{"compound": "Mo₂S₃Se", "space_group": "P2/m, #10", "method": "PBE+D3(BJ)", "volume of the conventional unit cell [Å³]": 214.6, "number of formula units Z": 2, "volume per atom [Å³]": 17.88}
{"compound": "Cd₂Zn₃S₃Se₂", "space_group": "R3m, #160", "method": "Stillinger-Weber (force field)", "volume of the conventional unit cell (hexagonal axes) [Å³]": 688.3, "number of formula units Z": 3}